Computed values

HfPdNiAl in F-43m, cubic; HSE06; unit cell volume (16 atoms) 243.2 Å³; volume per atom 15.20 Å³
RuCoAl in Cmcm, orthorhombic; PBEsol; unit cell volume 150.9 Å³; number of formula units Z 4
rhodium vanadate (RhVO4) in Cmcm, orthorhombic; r2SCAN; unit cell volume (24 atoms) 288.2 Å³
TiNbGaC in P-3m1, trigonal; optB88-vdW; unit cell volume (Z = 2) 114.7 Å³
In2SeS in R3m, rhombohedral; PBE+D3(BJ); volume of the unit cell (hexagonal axes) 329.9 Å³; number of formula units Z 3; volume per atom 27.50 Å³
RbBiO2 in Pbcm, orthorhombic; r²SCAN+rVV10; conventional cell volume 349.1 Å³; number of atoms in the cell 16
Mg3Cd3S4Se2 in P3m1, trigonal; HSE06; cell volume (12 atoms) 303.0 Å³
Heusler Co2NiGe in Fm-3m, cubic; SevenNet-l3i5 (machine-learned potential); cell volume V 185.1 Å³; number of atoms in the cell 16
SnGeO2 in Cmc21; rev-vdW-DF2; volume of the unit cell (16 atoms) 264.3 Å³
TiTaNbMo5 in Immm, orthorhombic; PBEsol; unit cell volume (16 atoms) 252.6 Å³; volume per atom 15.79 Å³
LiInMn2Sn2 in Imma, orthorhombic; BEEF-vdW; unit cell volume 511.7 Å³; number of atoms in the cell 24; volume per atom 21.32 Å³
AlInGa2S6 in R3; PET-OMat-S (machine-learned potential); volume of the unit cell (hexagonal axes) 584.0 Å³; number of atoms in the cell 30
LiCdN in P21/c, monoclinic; PBEsol; cell volume (12 atoms) 160.2 Å³
TaTiMo in P3m1, trigonal; PET-OMat-S (machine-learned potential); unit cell volume 50.63 Å³; number of formula units Z 1; volume per atom 16.88 Å³
AcPtSb in F-43m, cubic; r2SCAN; conventional cell volume (Z = 4) 348.0 Å³
ordered Sr0.5Ca0.5TiO3 in Amm2, orthorhombic; MACE-MPA-0 (machine-learned potential); unit cell volume (20 atoms) 243.6 Å³